Computed values

| compound | symmetry | functional | remark | result |
|---|---|---|---|---|
| RbIBr2 | R-3m | r2SCAN meta-GGA | - | unit-cell volume (hexagonal axes) 656.3 Å³; number of formula units Z 3; volume per atom 54.69 Å³ |
| Mg2ZnSe2S | Cmc21 | r2SCAN+rVV10 | - | unit-cell volume 566.9 Å³; number of atoms in the cell 24; volume per atom 23.62 Å³ |
| KAgO₂ | C2/c | MACE-MPA-0 (machine-learned potential) | - | unit-cell volume 334.5 Å³; number of atoms in the cell 16 |
| HfTiNiW3 | R3m | MS1 | - | unit-cell volume (hexagonal axes, 18 atoms) 293.3 Å³ |
| K₂PbPCl | Cmmm | SevenNet-l3i5 (machine-learned potential) | doubtful: it relaxed to a cell whose proportions differ from the given one's by over 8% | unit-cell volume 348.7 Å³; number of atoms in the cell 10; volume per atom 34.87 Å³ |
| NaSr₂AcTe₄ | P2/m | MS-B86bl | - | unit-cell volume 305.5 Å³; number of atoms in the cell 8; volume per atom 38.19 Å³ |
| Zn₂AsSe | P4̄m2 | r2SCAN meta-GGA | - | unit-cell volume (Z = 1) 88.88 Å³ |
| ZnWO4 | P2/c | PBEsol, at 300 K with vibrations, on the crystal relaxed again in that | - | unit-cell volume (Z = 2) 132.4 Å³; volume per atom 11.03 Å³ |
| Ni₈GeSi₇ | Pm | r2SCAN meta-GGA | - | unit-cell volume 193.1 Å³; number of formula units Z 1 |
| Sc₂BN₃ | P3̄m1 | MACE-MPA-0 (machine-learned potential) | - | unit-cell volume 57.95 Å³; number of formula units Z 1 |
| zinc-blende gallium antimonide | - | r2SCAN meta-GGA | - | unit-cell volume (Z = 4) 230.5 Å³ |
| SnSiGe2 | R3m | rev-vdW-DF2 | - | unit-cell volume (hexagonal axes) 308.2 Å³; number of formula units Z 3; volume per atom 25.69 Å³ |
| AcBO₃ | Pm3̄m | r2SCAN meta-GGA | - | unit-cell volume (5 atoms) 50.95 Å³; volume per atom 10.19 Å³ |
| ordered In₀.₅Ga₀.₅P | P3m1 | DFT-LDA | - | unit-cell volume (4 atoms) 89.13 Å³; volume per atom 22.28 Å³ |
| Y₂Pt₃Si | P2₁/m | r2SCAN meta-GGA | - | unit-cell volume (Z = 2) 230.6 Å³ |
| BaPbSe₃ | C2/m | HSE06 hybrid DFT | - | unit-cell volume (Z = 4) 703.3 Å³ |